Calculated properties

| crystal | symmetry | experimental value | theory | result |
|---|---|---|---|---|
| tetragonal La-Fe-Co-In compound La<sub>6</sub>FeCoIn<sub>2</sub> | I4mm | - | r2SCAN meta-GGA | convex hull distance ΔE<sub>hull</sub> 121 meV atom⁻¹; cohesive energy per atom 4.01 eV/atom; DOS at E<sub>F</sub> 0.96 per eV per atom; Sommerfeld parameter γ from the bare DOS at E<sub>F</sub> 22.6 mJ/(mol K²); D<sub>calc</sub> 6.63 g/cm^3 |
| rhombohedral Hf-Fe-Sn compound Hf<sub>3</sub>Fe<sub>8</sub>Sn | R3m | - | r2SCAN meta-GGA | convex hull distance ΔE<sub>hull</sub> 0.0 meV atom⁻¹; cohesive energy per atom 5.17 eV/atom; DOS at E<sub>F</sub> 0.38 per eV per atom; Sommerfeld parameter γ from the bare DOS at E<sub>F</sub> 10.7 mJ/(mol K²); D<sub>calc</sub> 10.55 g/cm^3; heat of formation with spin-orbit effects included -0.204 eV/atom |
| triclinic rhodium manganese nickel selenide (Rh<sub>4</sub>MnNiSe<sub>12</sub>) | P-1 | - | PBEsol+DMFT | electronic specific heat coefficient 44.53 mJ/(mol K²) |
| orthorhombic zinc germanium dinitride (ZnGeN2) | Pna2<sub>1</sub> | - | r2SCAN meta-GGA | constant-volume heat capacity at 50 K 8.8 J/(mol K); constant-volume heat capacity at 100 K 27.6 J/(mol K); constant-volume heat capacity at 200 K 53.6 J/(mol K); constant-volume heat capacity at 298 K 70.4 J/(mol K); constant-volume heat capacity at 600 K 90.0 J/(mol K); constant-volume heat capacity at 1000 K 96.0 J/(mol K) |
| monoclinic barium calcium manganese oxide (Ba<sub>2</sub>CaMnO<sub>6</sub>) | C2/c | - | r2SCAN+U | convex hull distance ΔE<sub>hull</sub> 124 meV atom⁻¹; DOS at E<sub>F</sub> 0.33 per eV per atom; Sommerfeld parameter γ from the bare DOS at E<sub>F</sub> 7.7 mJ/(mol K²); D<sub>calc</sub> 5.39 g/cm^3 |
| EuRhIn | Pnma | - | r2SCAN meta-GGA | convex hull distance ΔE<sub>hull</sub> 0.0 meV atom⁻¹; cohesive energy per atom 3.99 eV/atom; DOS at E<sub>F</sub> 0.80 per eV per atom; Sommerfeld parameter γ from the bare DOS at E<sub>F</sub> 5.67 mJ/(mol K²); D<sub>calc</sub> 9.08 g/cm^3 |
| LuBiO2 | R-3m | - | r2SCAN meta-GGA | convex hull distance ΔE<sub>hull</sub> 114 meV atom⁻¹; cohesive energy per atom 5.64 eV/atom; DOS at E<sub>F</sub> 0.11 per eV per atom; Sommerfeld parameter γ from the bare DOS at E<sub>F</sub> 1.08 mJ/(mol K²); D<sub>calc</sub> 9.86 g/cm^3; heat of formation with spin-orbit effects included -2.530 eV/atom |
| cubic Ba<sub>2</sub>CrSbO<sub>6</sub> | Fm-3m | - | r2SCAN+U | constant-volume heat capacity at 50 K 30 J/(mol K); constant-volume heat capacity at 100 K 90 J/(mol K); constant-volume heat capacity at 200 K 167 J/(mol K); constant-volume heat capacity at 298 K 202 J/(mol K); constant-volume heat capacity at 600 K 235 J/(mol K); constant-volume heat capacity at 1000 K 244 J/(mol K) |
| Au2Ga2Sn | P63/mmc | - | r2SCAN meta-GGA | convex hull distance ΔE<sub>hull</sub> 0.0 meV atom⁻¹; cohesive energy per atom 3.35 eV/atom; DOS at E<sub>F</sub> 0.31 per eV per atom; Sommerfeld parameter γ from the bare DOS at E<sub>F</sub> 3.70 mJ/(mol K²); D<sub>calc</sub> 10.62 g/cm^3; heat of formation with spin-orbit effects included -0.218 eV/atom |
| rhombohedral vanadium gallium nitride (V<sub>2</sub>GaN) | R3m | - | r2SCAN meta-GGA | convex hull distance ΔE<sub>hull</sub> 21 meV atom⁻¹; cohesive energy per atom 5.09 eV/atom; DOS at E<sub>F</sub> 0.62 per eV per atom; Sommerfeld parameter γ from the bare DOS at E<sub>F</sub> 5.84 mJ/(mol K²); D<sub>calc</sub> 6.70 g/cm^3 |
| ErTi2Ga4 | I4/mmm | density 7.32 g/cm³ (YbMo2Al4 type, X-ray density, powder diffraction) | r2SCAN meta-GGA | convex hull distance ΔE<sub>hull</sub> 7 meV atom⁻¹; DOS at E<sub>F</sub> 0.50 per eV per atom; Sommerfeld parameter γ from the bare DOS at E<sub>F</sub> 8.33 mJ/(mol K²); D<sub>calc</sub> 7.37 g/cm^3; net magnetic moment excluding 4f moments 0.00 μB per formula unit |
| orthorhombic dimolybdenum nitride (Mo2N) | Pmmn | Mo2N (phase not stated): density 9.46 g/cm³ | r2SCAN meta-GGA | convex hull distance ΔE<sub>hull</sub> 2 meV atom⁻¹; cohesive energy per atom 5.71 eV/atom; DOS at E<sub>F</sub> 0.33 per eV per atom; Sommerfeld parameter γ from the bare DOS at E<sub>F</sub> 2.34 mJ/(mol K²); D<sub>calc</sub> 9.53 g/cm^3 |
| Nb6CS2 | P21/c | - | r2SCAN meta-GGA | convex hull distance ΔE<sub>hull</sub> 111 meV atom⁻¹; cohesive energy per atom 6.41 eV/atom; DOS at E<sub>F</sub> 0.47 per eV per atom; Sommerfeld parameter γ from the bare DOS at E<sub>F</sub> 10.08 mJ/(mol K²); D<sub>calc</sub> 7.63 g/cm^3 |
| trigonal cobalt platinum oxide (CoPt<sub>2</sub>O<sub>6</sub>) | P-31m | - | r2SCAN+U | S<sub>vib</sub>(50 K) 9.0 J/(mol K); S<sub>vib</sub>(100 K) 36.9 J/(mol K); S<sub>vib</sub>(200 K) 99.9 J/(mol K); S<sub>vib</sub>(298 K) 158.4 J/(mol K); S<sub>vib</sub>(600 K) 290.7 J/(mol K); S<sub>vib</sub>(1000 K) 399.6 J/(mol K) |
| monoclinic terbium orthoniobate (TbNbO4) | C2/c | - | r2SCAN meta-GGA | S<sub>vib</sub>(50 K) 7.2 J/(mol K); S<sub>vib</sub>(100 K) 30.0 J/(mol K); S<sub>vib</sub>(200 K) 78.0 J/(mol K); S<sub>vib</sub>(298 K) 118.8 J/(mol K); S<sub>vib</sub>(600 K) 208.2 J/(mol K); S<sub>vib</sub>(1000 K) 280.8 J/(mol K) |
| monoclinic calcium dioxide (CaO2) | C2/c | - | DFT (PBEsol) | directionally averaged linear coefficient of thermal expansion (CTE) at 300 K 12.59 10⁻⁶/K; average Grüneisen parameter at 300 K 1.384; constant-pressure heat capacity (Cp) at 300 K 61.14 J/(mol K); entropy S at T = 298.15 K 60.78 J/(mol K) |